Simulation summary

formula  symmetry  case  method  remark  result
InKC2O6  No. 148  -  HSE06  doubtful  hole mass (harmonic mean over directions) 3.455 m_e
MnNa6I2Br6  No. 225  -  r2SCAN+U+rVV10 shifted to the HSE06 gap  -  onset of direct absorption at 10 per μm 5.62 eV; direct absorption at 589 nm 0.00 per μm; efficiency of an ideal solar cell 0.5 μm thick by direct absorption 0.0 %
HSbS2  No. 12  -  r2SCAN+D3(BJ)  -  lattice constant a 14.58 Å; lattice constant b 3.898 Å; lattice constant c 5.934 Å; density 3.700 g/cm³; mean distance to the nearest neighbour 1.885 Å; β of the conventional cell 95.87 °
BaPb2SnTe4  P2/m  -  r2SCAN  -  density 6.686 g/cm³; mean distance to the nearest neighbour 3.279 Å; lattice constant a 8.116 Å; lattice constant b 4.693 Å; lattice constant c 8.163 Å; β of the conventional cell 109.4 °
aluminum tantalum sulfide (AlTaS4)  No. 10  -  r2SCAN+rVV10  -  bulk over shear modulus 1.87; longitudinal sound speed 3.87 km/s; transverse sound speed 2.16 km/s; mean sound speed 2.41 km/s; Debye temperature 262 K; minimum lattice thermal conductivity 0.61 W/(m K)
delafossite CuYO2  No. 166  (10-10) plane strained biaxially by +1.2%  HSE06  -  strain normal to the (10-10) plane -0.945 %
Ac2Ni2In intermetallic  No. 65  -  r2SCAN  -  colour CIELAB (L*) 81; colour CIELAB (a*) -1; colour CIELAB (b*) 3; colour CIELAB (C*) 3
PbO2  Fm-3m  -  TM  -  density of states within about 0.2 eV of the Fermi level 0.272 states/eV per atom; mean Fermi velocity 2.086 10⁵ m/s
barium palladium silicide (Ba2Pd3Si5)  No. 72  -  r2SCAN  -  plasma frequency 2.97 eV; rms Fermi velocity 4.08 ×10⁵ m/s; resistivity times mean free path 24.8 ×10⁻¹⁶ Ω m²; lowest plasma frequency 2.82 eV; highest plasma frequency 3.16 eV; resistivity times mean free path along best axis 21.8 ×10⁻¹⁶ Ω m²
FeMnOTe  No. 11  -  r2SCAN  -  field gradient Vzz (O) -3.68 ×10²¹ V/m²; field gradient's asymmetry (O) 0.58; quadrupole coupling size (O) 2.28 MHz; highest NQR line (O) 0.645 MHz; field gradient Vzz (Te) -18.3 ×10²¹ V/m²; field gradient's asymmetry (Te) 0.60
Sc3Mg2Pd4  P-3m1  -  r2SCAN  -  absorption of a small sphere in water (400 to 700 nm) 26 μm²/μm³; absorption of a small sphere in water (700 to 1350 nm) 5.6 μm²/μm³
YbAuGaAl2  I4mm  -  r2SCAN  -  mean Bader basin volume (Yb) 16.8 Å³; mean Bader basin volume (Au) 33.1 Å³; mean Bader basin volume (Ga) 26.3 Å³; mean Bader basin volume (Al) 10.1 Å³
MnRbAs2O7  No. 2  -  r2SCAN+U shifted to the HSE06 gap  -  refractive index at long wavelengths 1.77; electronic permittivity 3.12; refractive index at 589 nm 1.81; birefringence at long wavelengths 0.095; birefringence at 589 nm 0.119; Abbe number 25
potassium sodium plutonium fluoride (KNaPuF6)  No. 163  -  HSE06  -  calculated least direct gap 3.97 eV
Ni5PdPt4 intermetallic  No. 123  -  r2SCAN  -  nearest neighbours (Ni–Pt) 2.60 Å; nearest neighbours (Ni–Pd) 2.61 Å
Ti2Fe2Zn  Immm  -  r2SCAN  -  magnetisation 0.25 T; spin polarisation at Fermi level -25 %